First-principles data

* yttrium niobium oxide Y5Nb2O12 (space group C2/m): DFT (r2SCAN) net magnetic moment μ 0.00 μ_B/atom
* intermetallic TiCr2Ag9 (space group P4/mmm), on the lattice of TiCr2Pt9: optPBE-vdW net magnetic moment μ 0.90 μ_B/atom
* cesium iron fluoride CsFe2F6 (space group C2/m): r2SCAN+U net magnetic moment μ 0.00 μ_B/atom
* intermetallic Hf3Ti2Zn3 (space group Immm): DFT (r2SCAN) net magnetic moment μ 0.17 μ_B/atom
* copper magnesium chloride CuMgCl4 (space group P21/c): r2SCAN+rVV10 net magnetic moment μ 0.00 μ_B/atom
* Ru7Ge3Si (space group P-6m2): DFT (r2SCAN) net magnetic moment μ 0.31 μ_B/atom
* intermetallic Ti5WSn2 (space group I4/mmm): DFT (r2SCAN) net magnetic moment μ 0.03 μ_B/atom
* Ba3Te2O9 (space group R-3c): r2SCAN+rVV10 net magnetic moment μ 0.00 μ_B/atom